Calculated properties

Within HSE06 hybrid DFT, AsSO$_5$ (No. 2) is found to have a computed band gap of 3.03 eV. Within r2SCAN meta-GGA, Li8N2Se (I41md) is found to have a C11 of 114 GPa, a C12 of 19.7 GPa, a C13 of 26.2 GPa, a C33 of 103 GPa, a C44 of 36.0 GPa and a C66 of 33.9 GPa.